Calculated properties

When cubic Mn8Co3NiAl4 (P-43m) is calculated with PET-OMat-S (machine-learned potential), the cell volume is 187.6 Å³ and the number of atoms in the cell is 16.
We ran vdW-DF2 on trigonal Li2PdBr6 (P-31m) and found that its cell volume is 253.3 Å³, its number of atoms in the cell is 9 and its volume per atom is 28.14 Å³.
When W2TiRuO8 (Cm) is calculated with MACE-MPA-0 (machine-learned potential), the cell volume is 301.3 Å³ and the number of formula units Z is 2.
We ran GGA-PBEsol on SrCaBr2 (R-3m) and found that its cell volume (hexagonal axes) is 452.5 Å³ and its number of formula units Z is 3.
We ran GGA-PBE on cubic WAu3 (Fm-3m) and found that its cell volume is 276.6 Å³ and its number of formula units Z is 4.
When SnN3Cl (P21/m) is calculated with r2SCAN meta-GGA, the cell volume is 174.6 Å³ and the number of atoms in the cell is 10.
We ran AM05 on TiCoSi (P-62m) and found that its cell volume is 112.7 Å³ and its number of formula units Z is 3.
When tetragonal TbTiSi (P4/nmm) is calculated with r2SCAN meta-GGA, the cell volume is 124.6 Å³, the number of formula units Z is 2 and the volume per atom is 20.77 Å³.
We ran GGA-PBE on Y3Co2Si2 (Pbcm) and found that its cell volume is 530.0 Å³, its number of formula units Z is 4 and its volume per atom is 18.93 Å³.
We ran r2SCAN meta-GGA on tetragonal CaZr4Ru5 (P4/mmm) and found that its cell volume (10 atoms) is 178.4 Å³.
When tetragonal Pd2CuIn (I4/mmm) is calculated with r2SCAN meta-GGA, the cell volume is 121.8 Å³ and the number of formula units Z is 2.
When rhombohedral Ca2Mg3Ga (R-3m) is calculated with r2SCAN meta-GGA, the cell volume (hexagonal axes, Z = 3) is 462.8 Å³.
When rhombohedral BaWCu2 (R-3m) is calculated with r2SCAN meta-GGA, the cell volume (hexagonal axes, Z = 6) is 581.5 Å³ and the volume per atom is 24.23 Å³.
We ran r2SCAN meta-GGA on ZnBe2N2 (Cmc21) and found that its cell volume (20 atoms) is 237.4 Å³ and its volume per atom is 11.87 Å³.
When In2AlGaN3As (Cm) is calculated with PET-OMat-S (machine-learned potential), the cell volume is 254.1 Å³, the number of formula units Z is 2 and the volume per atom is 15.88 Å³.
We ran r2SCAN meta-GGA on tetragonal KLaNi4Si4 (P4/mmm) and found that its cell volume is 177.4 Å³ and its number of formula units Z is 1.
We ran r2SCAN+rVV10 on rock-salt CaS (Fm-3m) and found that its cell volume is 182.7 Å³ and its number of formula units Z is 4.
We ran GGA-PBEsol on trigonal In2AlNAs2 (P3m1) and found that its cell volume (Z = 1) is 129.8 Å³.
When hexagonal Y5Si3 (P6_3/mcm) is calculated with BLYP, the cell volume (16 atoms) is 409.9 Å³.
When tetragonal Ge3Si (P-4m2) is calculated with r2SCAN meta-GGA, the cell volume is 88.12 Å³ and the number of formula units Z is 1.
When rhombohedral Nd2Ir3Pt (R-3m) is calculated with r2SCAN meta-GGA, the cell volume (hexagonal axes, Z = 3) is 335.8 Å³.
We ran HSE06 hybrid DFT on orthorhombic La3CuGe3 (Imm2) and found that its cell volume is 350.1 Å³, its number of formula units Z is 2 and its volume per atom is 25.01 Å³.
We ran r2SCAN meta-GGA on orthorhombic LuPa2O6 (Immm) and found that its cell volume (Z = 2) is 233.1 Å³.
We ran GGA-PBEsol on Pr2CuO4 (I4/mmm) and found that its cell volume is 179.0 Å³, its number of atoms in the cell is 14 and its volume per atom is 12.79 Å³.
When hexagonal NiAu (P-6m2) is calculated with GGA-PBE, the cell volume is 29.77 Å³ and the number of formula units Z is 1.
When hexagonal Lu2ZnC (P6_3/mmc) is calculated with BEEF-vdW, the cell volume is 160.3 Å³ and the number of formula units Z is 2.
We ran HSEsol on tetragonal CeB4 (P4/mbm) and found that its cell volume (20 atoms) is 211.8 Å³ and its volume per atom is 10.59 Å³.
When cubic CdO (F-43m) is calculated with PBEsol+U, the cell volume (8 atoms) is 130.0 Å³ and the volume per atom is 16.26 Å³.
When Ru3Sb (Pmmn) is calculated with GGA-PBEsol, the cell volume (Z = 2) is 118.5 Å³.
When antiperovskite Ca3PbO is calculated with DFT-LDA, the cell volume is 106.3 Å³ and the number of atoms in the cell is 5.
We ran r2SCAN+U on K2NpBr2Cl4 (I4/mmm) and found that its cell volume is 584.5 Å³ and its number of atoms in the cell is 18.
When hexagonal Mg2Ni is calculated with EAM (force field) (remark: doubtful: it relaxed to a cell whose proportions differ from the given one's by over 8%), the cell volume is 345.5 Å³ and the number of formula units Z is 6.